Computed values

Cu₃TeSe₄ (space group Cmmm); r²SCAN+rVV10; unit-cell volume (Z = 2) 300.8 Å³
NiAuZn₂Ge₂ (space group R3m); PET-OMat-S (machine-learned potential); unit cell volume (hexagonal axes, 18 atoms) 309.9 Å³
Ta₇NbN₈ (space group P6̄m2); hybrid DFT (HSE06); unit cell volume 167.8 Å³; number of formula units Z 1
ullmannite-type IrSbSe (space group P213); PET-OMAD-S (machine-learned potential); cell volume (Z = 4) 236.5 Å³
Hf3ZrSe8 (space group C2/m); r²SCAN+D3(BJ); volume of the conventional unit cell 604.6 Å³; number of formula units Z 2
Hg₂Zn₅S₅Te₂ (space group R3m); DFT (PBEsol); volume of the unit cell (hexagonal axes, Z = 3) 979.8 Å³
In₂PAs (space group Pmn2₁); GFN1-xTB (tight binding); cell volume V 218.1 Å³; number of formula units Z 2
HfIr₂B₂ (space group Cc); DFT (r2SCAN); cell volume (Z = 4) 239.4 Å³
Ba₁₃Ca₂ (space group P1̄); DFT (r2SCAN); unit cell volume (15 atoms) 946.0 Å³
SrCo4Ge6 (space group I-42m); DFT (r2SCAN); cell volume V (22 atoms) 340.3 Å³; volume per atom 15.47 Å³
ScRhP (space group P-62m); DFT (r2SCAN); cell volume V (9 atoms) 135.5 Å³; volume per atom 15.05 Å³
SrAu₂Sn₂ (space group P2₁/m); PET-OMat-S (machine-learned potential); unit cell volume (10 atoms) 260.4 Å³; volume per atom 26.04 Å³
MgSb2O6 (space group C2/m); DFT (PBE); unit-cell volume 239.4 Å³; number of atoms in the cell 18
AgCuO2 (space group Pmna); MACE-MPA-0 (machine-learned potential); cell volume V (8 atoms) 103.5 Å³
Zr₂SeTe₃ (space group P3m1); PBE+D3(BJ); cell volume (6 atoms) 168.7 Å³; volume per atom 28.11 Å³
YBO3 (space group P21/m); DFT (r2SCAN); unit-cell volume (10 atoms) 111.7 Å³
ErPdBi (space group F-43m); DFT (PBEsol); unit-cell volume 293.2 Å³; number of atoms in the cell 12; volume per atom 24.44 Å³
ScZr3Si4Te4 (space group P4mm); DFT (PBEsol); volume of the conventional unit cell (12 atoms) 244.3 Å³
TiVH₃ (space group Cmmm); DFT (r2SCAN); volume of the conventional unit cell 155.6 Å³; number of formula units Z 4; volume per atom 7.780 Å³
SrReN₃ (space group R3m); DFT (r2SCAN); volume of the conventional unit cell (hexagonal axes, Z = 3) 194.4 Å³; volume per atom 12.96 Å³
Co₄Al₃Ga (space group Im3̄m); DFT (r2SCAN); unit cell volume 181.0 Å³; number of atoms in the cell 16
hafnium germanate (HfGeO₄) (space group I4₁/amd); r²SCAN+D3(BJ); cell volume (24 atoms) 276.8 Å³
FeMn₃Ni₃ (space group R3m); MEAM (force field); unit-cell volume (hexagonal axes, Z = 3) 246.1 Å³
InB2N3 (space group R32); r²SCAN+D3(BJ); unit-cell volume (hexagonal axes) 503.9 Å³; number of formula units Z 6